When P42/mnm MgF2(100) on R-3m AgScO2(01-12) is calculated with r²SCAN+rVV10, the work of separation (WoS) is 0.597 J/m², the shortest interatomic distance across the interface is 2.00 angstrom and the dipole potential step across the interface is 0.885 eV.

When CsCl(110) grown on Sr3GeO(100) is calculated with r²SCAN+rVV10, the work of separation (WoS) is 0.505 J/m², the shortest interatomic distance across the interface is 2.87 angstrom and the dipole potential step across the interface is -1.00 eV.

When SnO2(101) grown on Te2SO7(110) is calculated with r²SCAN+rVV10, the work of separation (WoS) is 1.06 J/m², the shortest interatomic distance across the interface is 1.99 angstrom and the dipole potential step across the interface is -0.515 eV.

When P-4m2 InGaP2(100) [zincblende (110)] on P4/nmm LaOBr(001) is calculated with r²SCAN+rVV10, the work of separation (WoS) is 0.196 J/m², the shortest interatomic distance across the interface is 3.47 angstrom and the dipole potential step across the interface is 0.218 eV.

When Mo(110) on ThO2(111) is calculated with r²SCAN+rVV10 (remark: this method failed a lab check: a work of adhesion's change between two substrates), the interfacial cleavage energy is 1.55 J/m², the work of adhesion (lesser of the work of separation and twice the metal surface energy) is 1.55 J/m² and the θc is 123 degrees.

We ran r²SCAN+rVV10 on CaO(100) grown on Ba2ZrS4(001) and found that its work of separation (WoS) is 0.49 J/m², its shortest interatomic distance across the interface is 2.92 angstrom and its dipole potential step across the interface is -0.64 eV.

When Pn-3m Cu2O(110) on R-3m Ca2PI(10-14) is calculated with r²SCAN+rVV10, the work of separation (WoS) is 1.54 J/m², the shortest interatomic distance across the interface is 2.11 angstrom and the dipole potential step across the interface is 1.35 eV.

We ran r²SCAN+rVV10 on F-43m AlSb(100) on I-4 InPS4(100) and found that its work of separation (WoS) is 0.823 J/m², its shortest interatomic distance across the interface is 2.21 angstrom and its dipole potential step across the interface is -0.377 eV.

When Ba2ZnN2(101) grown on Gd3BiO3(001) is calculated with r²SCAN+rVV10, the work of separation (WoS) is 1.67 J/m², the shortest interatomic distance across the interface is 2.22 angstrom and the dipole potential step across the interface is -1.90 eV.

We ran r²SCAN+rVV10 on TiH2(101) grown on AlP(110) (remark: this method failed a lab check: work of separation) and found that its work of separation (WoS) is 1.29 J/m².

When NbO(100) grown on BaGeO3(001) is calculated with r²SCAN+rVV10 (remark: this method failed a lab check: work of separation), the work of separation (WoS) is 1.49 J/m².

When PtSb(10-10) grown on Ti3AlC2(0001) is calculated with r²SCAN+rVV10, the work of separation (WoS) is 3.42 J/m², the shortest interatomic distance across the interface is 2.57 angstrom and the junction contact potential is -0.211 eV.

We ran r²SCAN+rVV10 on P63/mmc BaAgSb(0001) on R-3m Bi2Se3(0001) and found that its work of separation (WoS) is 0.61 J/m² and its shortest interatomic distance across the interface is 3.14 angstrom.

We ran r²SCAN+rVV10 on BeSe(110) grown on Ba3MgNb2O9(11-20) and found that its work of separation (WoS) is 0.838 J/m², its shortest interatomic distance across the interface is 1.51 angstrom and its dipole potential step across the interface is 1.34 eV.

When hexagonal BN(0001) grown on rhombohedral CuAlO2(01-12) is calculated with r²SCAN+rVV10, the work of separation (WoS) is 0.40 J/m², the shortest interatomic distance across the interface is 2.92 angstrom and the dipole potential step across the interface is -0.27 eV.

We ran r²SCAN+rVV10 on I4/mmm ZrAl3(101) on C2/m Zn2V2O7(110) (remark: this method failed a lab check: work of separation) and found that its work of separation (WoS) is 1.87 J/m².

We ran r²SCAN+rVV10 on InVO4(010) grown on WSe2(0001) and found that its work of separation (WoS) is 0.195 J/m², its shortest interatomic distance across the interface is 3.12 angstrom and its dipole potential step across the interface is 0.374 eV.

We ran r²SCAN+rVV10 on Ga(010) on YOF(0001) (remark: this method failed a lab check: a work of adhesion's change between two substrates) and found that its interfacial cleavage energy is 0.32 J/m², its work of adhesion (lesser of the work of separation and twice the metal surface energy) is 0.32 J/m² and its θc is 139 degrees.

We ran r²SCAN+rVV10 on NiSi(011) grown on Ta3B2(100) and found that its work of separation (WoS) is 5.28 J/m², its shortest interatomic distance across the interface is 2.07 angstrom and its junction contact potential is 1.34 eV.

When KAuO2(010) grown on InP(100) is calculated with r²SCAN+rVV10, the work of separation (WoS) is 0.62 J/m², the shortest interatomic distance across the interface is 2.31 angstrom and the dipole potential step across the interface is -3.18 eV.

When Ti(0001) grown on SrS(100), fit 2 is calculated with r²SCAN+rVV10 (remark: this method failed a lab check: work of separation), the work of separation (WoS) is 1.15 J/m².

We ran r²SCAN+rVV10 on ErMg(110) grown on InVO4(011) (remark: this method failed a lab check: work of separation) and found that its work of separation (WoS) is 3.05 J/m².

When PbF4(001) grown on BaSnO3(100) is calculated with r²SCAN+rVV10, the work of separation (WoS) is 1.12 J/m² and the shortest interatomic distance across the interface is 2.03 angstrom.

We ran r²SCAN+rVV10 on orthorhombic CsPbBr3(010) grown on CdSnP2(100) and found that its work of separation (WoS) is 0.416 J/m², its shortest interatomic distance across the interface is 2.72 angstrom and its dipole potential step across the interface is -0.0240 eV.

We ran r²SCAN+rVV10 on Cu2CdSnS4(103) grown on CdP2(100) and found that its work of separation (WoS) is 0.75 J/m², its shortest interatomic distance across the interface is 2.21 angstrom and its dipole potential step across the interface is 0.53 eV.

When Ibam SiSe2(010) on I-42d AgAlSe2(101) is calculated with r²SCAN+rVV10, the work of separation (WoS) is 0.317 J/m², the shortest interatomic distance across the interface is 2.78 angstrom and the dipole potential step across the interface is -0.562 eV.

We ran r²SCAN+rVV10 on cubic HfO2(111) grown on Ge(111) and found that its work of separation (WoS) is 0.84 J/m², its shortest interatomic distance across the interface is 1.93 angstrom and its dipole potential step across the interface is -0.50 eV.

When YB6(110) grown on InGaAs2(112) [zincblende (110)] is calculated with r²SCAN+rVV10 (remark: this method failed a lab check: work of separation), the work of separation (WoS) is 1.35 J/m².

We ran r²SCAN+rVV10 on CuAlTe2(001) grown on Li3TaO4(001) and found that its work of separation (WoS) is 0.21 J/m², its shortest interatomic distance across the interface is 2.89 angstrom and its dipole potential step across the interface is -0.16 eV.

When Im-3m Ta(100) on I41/a HfGeO4(001) is calculated with r²SCAN+rVV10 (remark: this method failed a lab check: work of separation), the work of separation (WoS) is 2.28 J/m².

When Ni(111) grown on InGaN2(010) [wurtzite (10-10)] is calculated with r²SCAN+rVV10 (remark: this method failed a lab check: work of separation), the work of separation (WoS) is 2.58 J/m².

When I-42d MgSiAs2(101) on F-43m CdS(110) is calculated with r²SCAN+rVV10, the work of separation (WoS) is 0.95 J/m², the shortest interatomic distance across the interface is 2.25 angstrom and the dipole potential step across the interface is -0.51 eV.